Simulation summary

cubic perovskite CsCaF3 (space group Pm-3m) | DFT (r2SCAN) | cesium p-band centre (occupied states only): -4.29 eV
hexagonal cesium magnesium chloride (CsMgCl3) (space group P63/mmc) | r2SCAN+rVV10 | cesium p-band centre (occupied states only): -5.84 eV | energy of the Cl p band bottom relative to the Cs p band top: 2.85 eV